{"compound": "Cr5C2", "space_group": "C2/c", "method": "r²SCAN with spin–orbit coupling", "spin magnetization μ₀M [T]": 0.09}
{"compound": "Fe4Co3", "space_group": "R-3m", "method": "r²SCAN with spin–orbit coupling", "spin magnetization μ₀M [T]": 2.46}
{"compound": "V5Ge3", "space_group": "P6_3/mcm", "method": "r²SCAN with spin–orbit coupling", "spin magnetization μ₀M [T]": 0.17}
{"compound": "NiPd9Pt2", "space_group": "P4/mmm", "method": "r²SCAN with spin–orbit coupling", "spin magnetization μ₀M [T]": 0.34}
{"compound": "monoclinic chromium(III) chloride", "method": "r²SCAN with spin–orbit coupling", "spin magnetization μ₀M [T]": 0.39, "expt.": "CrCl3 (phase not stated): saturation magnetisation 0.387 T"}
{"compound": "MoNi14Al", "space_group": "P4/mmm", "method": "r²SCAN with spin–orbit coupling", "spin magnetization μ₀M [T]": 0.41}
{"compound": "Sc2Co2Cu", "space_group": "P4/mbm", "method": "r²SCAN with spin–orbit coupling", "spin magnetization μ₀M [T]": 0.22}
{"compound": "CrNi14Ge", "space_group": "P4/mmm", "method": "r²SCAN with spin–orbit coupling", "spin magnetization μ₀M [T]": 0.33}
{"compound": "tau-boride Co20Al3B6", "method": "r²SCAN with spin–orbit coupling", "spin magnetization μ₀M [T]": 0.97, "expt.": "saturation moment per atom 0.462 μB (tau (Cr23C6 type), per Co atom, extrapolated to 0 K and infinite field)"}
{"compound": "Na4CrO4", "space_group": "P-1", "method": "r²SCAN with spin–orbit coupling", "spin magnetization μ₀M [T]": 0.19}
{"compound": "Fe3Rh4Zn", "space_group": "Pmmm", "method": "r²SCAN with spin–orbit coupling", "spin magnetization μ₀M [T]": 1.50}
{"compound": "MnCrSe4", "space_group": "P2/m", "method": "r²SCAN with spin–orbit coupling", "spin magnetization μ₀M [T]": 0.50}
{"compound": "KSrVF6", "space_group": "P-31c", "method": "r²SCAN with spin–orbit coupling", "spin magnetization μ₀M [T]": 0.15}
{"compound": "V2Co3Rh3", "space_group": "Pmmm", "method": "r²SCAN with spin–orbit coupling", "spin magnetization μ₀M [T]": 0.40}
{"compound": "Ta2MoCo", "space_group": "P4/mmm", "method": "r²SCAN with spin–orbit coupling", "spin magnetization μ₀M [T]": 0.23}
{"compound": "Nb2Co3Ni3", "space_group": "Pmmm", "method": "r²SCAN with spin–orbit coupling", "spin magnetization μ₀M [T]": 0.09}